Calculated properties

Calculations on a substitutional Cu impurity at the Zn site in ordered Cd0.75Zn0.25S0.25Se0.75 (Amm2, orthorhombic) (site fraction 1/4) with r²SCAN+D3(BJ) yield a calculated widest gap near the Fermi level of 1.109 eV and a calculated gap between filled and empty levels of 0.000 eV. With r²SCAN+SOC, we obtain for CuGa3P2Se2 (P-4m2, tetragonal) a r2SCAN gap with the coupling of 0.83 eV. With rVV10, we obtain for ordered CaGa0.5Al0.5 (R3m, rhombohedral) a formation energy of -0.26 eV/atom. With LDA, we obtain for MgNi2Ga (Fm-3m, cubic) a formation energy of -0.38 eV/atom. With r²SCAN, against HSE06's band edges, we obtain for a substitutional N impurity at the O site in Zn2Ga2O5 (R3m, rhombohedral) a defect's donor level, below the conduction-band bottom of 2.50 eV, a defect's deepest level, from the nearer band edge of 0.83 eV, a defect's acceptor level, above the valence-band top of 2.17 eV, a defect's classical barrier to capture of 0.59 eV and a peak energy of the acceptor's emission of 1.37 eV. Calculations on KRb2BiF6 (R3, rhombohedral) with r²SCAN+D3(BJ) yield a calculated band gap of 5.24 eV. Calculations on a substitutional Ca impurity at the Ga site next to a substitutional Be impurity at the Ga site in beta-Ga2O3 (C2/m, monoclinic) with HSE (remark: the host may rearrange around Be_Ga–Ca_Ga(+1); shallow levels aren't counted) yield a highest stable charge of 1 e. Calculations on Nb3CoAl3Si2 (P-62m, hexagonal) with r²SCAN yield a unscreened plasma energy of free electrons of 2.67 eV, a least unscreened plasma energy over polarisations of 2.36 eV, a lowest plasmon of 19.24 eV, a plasmonic quality −ε1/ε2 at 633 nm of 0.18, a sunlight absorbed by an opaque piece of 43 % and a daylight through a 10 nm film of 21 %. With HSEsol, we obtain for Co4AgNi (P-6m2, hexagonal) a density of states within about 0.2 eV of the Fermi level of 0.261 states/eV per atom, a spin polarisation near the Fermi level of -15.95 % and a largest spin moment on one atom of 2.200 μB. Calculations on Mg4Ga5 (C2/m) with r²SCAN yield an electrons per atom (filled shells, Ga 4s) of 1.4, a band centre from the Fermi level (filled shells, Ga 4s) of -6.18 eV, an electrons per atom (filled shells, Ga 4p) of 2.7 and a band centre from the Fermi level (filled shells, Ga 4p) of -3.29 eV. Calculations on C15H15NO4S (P-1, triclinic) with r²SCAN+rVV10 yield a hole mass (at 17° from b) of 17 m_e and a hole mass (at 20° from [01−1]) of 39 m_e. With r²SCAN, we obtain for V2Ni8As (C2/m, monoclinic) an electrons per atom (filled shells, As 4p) of 3.8 and a band centre from the Fermi level (filled shells, As 4p) of -5.55 eV. Calculations on BaLa2PbO6 (R-3, rhombohedral) with r²SCAN yield an onset of strong absorption (10 per μm) of 3.432 eV, a reflectance at 589 nm of 13.76 %, a refractive index at 589 nm of 2.179, an extinction coefficient at 589 nm of 0.000, a refractive index at 193 nm of 2.056 and an extinction coefficient at 193 nm of 1.625. Calculations on a substitutional Sc impurity at the Zr site in 1T-ZrS2 (P-3m1, trigonal) (in the growth regime where the defect forms most readily) with r²SCAN+rVV10 with HSE06 band edges yield a formation energy with Fermi level in mid gap of 0.50 eV. With r²SCAN+rVV10, we obtain for BaGe3Se4 (Pm, monoclinic) a bulk over shear modulus of 1.62, a longitudinal sound speed of 3.39 km/s, a transverse sound speed of 1.97 km/s, a mean sound speed of 2.19 km/s, a Debye temperature of 219 K and a minimum lattice thermal conductivity of 0.46 W/(m K). With r²SCAN, we obtain for Y2Ni4RuGe3 (P-4m2) a resistivity times mean free path along worst axis of 31.1 ×10⁻¹⁶ Ω m² and a spin polarisation of current of 41 %. Calculations on Al3As2N (Cmc2_1, orthorhombic) with optB86b-vdW (remark: doubtful: it includes the strain energy of another functional's geometry) yield an energy of mixing from AlN and AlAs in the P63mc structure of 130.1 meV/atom. With r²SCAN+U, we obtain for Ac3CoO6 (Cmc2_1, orthorhombic) a magnetic moment of 0.40 μB/atom. Calculations on Y4N2S3 (C2/m, monoclinic) with GW (G0W0@r²SCAN) yield a calculated least direct gap of 2.75 eV, a quasiparticle weight at valence top of 0.76, a quasiparticle weight at conduction bottom of 0.80, a calculated band gap with spin-orbit coupling of 2.69 eV and a calculated least direct gap with spin-orbit coupling of 2.75 eV. Calculations on SbO(AsO4) (P2_12_12_1, orthorhombic) (at a temperature of 600 K) with r²SCAN yield a cubic forces at classical thermal displacements percent of harmonic of 20, a four phonon percent of heat carrying phonons scattering of 19 and a tunnelling percent of conductivity of 16. With r²SCAN+rVV10, we obtain for wurtzite MgTe a rms displacement along one axis at 298 K (Mg) of 0.143 Å and a rms displacement along one axis at 298 K (Te) of 0.131 Å. With r²SCAN+rVV10, we obtain for the (101) surface of InAl2As3 (Cc) (ending in As over InAl2As) a mean surface energy of 0.88 J/m², an empty surface states below conduction bottom of 0.39 eV and a mean tensile surface stress averaged over directions of 0.6 N/m. With r²SCAN, we obtain for Ni5RhIn3Sn3 (Pmm2, orthorhombic) an electrons per atom (filled shells, In 5p) of 2.3, a band centre from the Fermi level (filled shells, In 5p) of -3.68 eV, an electrons per atom (filled shells, Sn 5s) of 1.5, a band centre from the Fermi level (filled shells, Sn 5s) of -7.85 eV, an electrons per atom (filled shells, Sn 5p) of 2.6 and a band centre from the Fermi level (filled shells, Sn 5p) of -3.72 eV. With r²SCAN, we obtain for Hf2ZnN (R-3m) a volume of 15.4 Å³/atom.